Computed values

When Pt3AuZn4 (space group P4/mmm) is calculated with GGA-PBEsol, the unit cell volume (Z = 1) is 114.5 Å³.
When RuS2 (space group Pnnm) is calculated with MACE-MPA-0 (machine-learned potential), the cell volume is 94.15 Å³ and the number of atoms in the cell is 6.
When orthorhombic CaKO4V (space group No. 63) is calculated with HSE, the volume of the conventional unit cell is 852.9 Å³, the number of formula units Z is 8 and the volume per atom is 15.23 Å³.
We ran r²SCAN on wurtzite SZn (space group No. 186) and found that its conventional cell volume is 77.84 Å³, its number of formula units Z is 2 and its volume per atom is 19.46 Å³.
We ran HSEsol on orthorhombic MoSiV2 (space group No. 40) and found that its cell volume is 206.7 Å³ and its number of atoms in the cell is 16.
We ran r²SCAN on Mg4Pt2SnGe (space group P-6m2) and found that its cell volume V is 149.0 Å³ and its number of atoms in the cell is 8.
We ran r2SCAN+U on wulfenite (MoO4Pb) and found that its cell volume V is 359.0 Å³, its number of formula units Z is 4 and its volume per atom is 14.96 Å³.
We ran PW91 on tetragonal O4VY (space group No. 141) and found that its unit-cell volume (Z = 4) is 326.7 Å³ and its volume per atom is 13.61 Å³.
We ran r²SCAN on tetragonal Fe2Mn6V7 (space group No. 139) and found that its conventional cell volume is 389.4 Å³ and its number of formula units Z is 2.
When lucabindiite (As4ClKO6) is calculated with MS2, the unit-cell volume (12 atoms) is 216.1 Å³.
When 2H epsilon-GaSe is calculated with r2SCAN+D3(BJ), the cell volume is 196.3 Å³ and the number of atoms in the cell is 8.
We ran GGA-PBEsol on rhombohedral CsS2Sb (space group No. 160) and found that its unit cell volume (hexagonal axes) is 339.5 Å³ and its number of atoms in the cell is 12.
When CrRe4N3 (space group P-6m2) is calculated with revTPSS, the cell volume V (8 atoms) is 84.24 Å³.
We ran r²SCAN on trigonal CdP4Zr5 (space group No. 164) and found that its conventional cell volume is 196.5 Å³, its number of formula units Z is 1 and its volume per atom is 19.65 Å³.
When orthorhombic AgBi2Tl2 (space group No. 38) is calculated with r²SCAN, the unit cell volume is 290.9 Å³ and the number of atoms in the cell is 10.
When cubic IrLiSiZr (space group No. 216) is calculated with HSE, the unit cell volume (Z = 4) is 233.8 Å³.